| Crystal | Symmetry | Method | Remark | Result |
|---|---|---|---|---|
| SnCN2H5I2Br | Pm | PET-MAD-S 1.6 (machine-learned potential) | - | unit cell volume (Z = 1) 245.9 Å³; volume per atom 20.49 Å³ |
| CuTiHf5Te2 | Amm2 | r2SCAN | - | unit-cell volume 364.3 Å³; number of formula units Z 2 |
| SrLi4Sb2 | R-3m | PBEsol | - | unit cell volume (hexagonal axes) 472.0 Å³; number of atoms in the cell 21 |
| Pt2Ag2MgPb | Imm2 | EAM (force field) | doubtful: it relaxed to a cell whose proportions differ from the given one's by over 8% | unit cell volume 225.5 Å³; number of formula units Z 2 |
| WNb3Hf2N6 | Amm2 | SevenNet-0 (machine-learned potential) | - | unit cell volume (Z = 2) 265.5 Å³ |
| HfSn2S6 | P-3m1 | PET-OMat-S+D3(BJ) (machine-learned potential) | - | volume of the unit cell (Z = 1) 200.4 Å³ |
| SnHgNa2 | F-43m | PBE | - | unit cell volume 400.0 Å³; number of atoms in the cell 16; volume per atom 25.00 Å³ |
| InAgTe2 | P-4m2 | PBEsol | - | unit cell volume (4 atoms) 134.7 Å³ |
| GaCoGe | F-43m | SevenNet-l3i5 (machine-learned potential) | - | unit cell volume (Z = 4) 182.0 Å³; volume per atom 15.17 Å³ |
| Pd2TiSb | P4/mmm | HSE06 | - | cell volume 65.96 Å³; number of atoms in the cell 4 |
| CdRh2Ba | R-3m | rMS-RPBEl | - | unit cell volume (hexagonal axes) 310.7 Å³; number of formula units Z 3 |
| CuAu-ordered InGaSb2 | P-4m2 | revPBE+D3(BJ) | - | unit-cell volume (4 atoms) 126.1 Å³ |
| Ca7Tl2AlO2 | Amm2 | vdW-DF-cx | - | volume of the unit cell 542.4 Å³; number of formula units Z 2 |
| alpha-VSr2O4 | - | r2SCAN | - | unit cell volume 183.3 Å³; number of formula units Z 2 |
| C22H12S2 | P1 | rVV10 | - | unit-cell volume (Z = 2) 738.2 Å³; volume per atom 10.25 Å³ |
| SnTiO4 | Cmmm | AM05 | - | unit cell volume (12 atoms) 137.8 Å³ |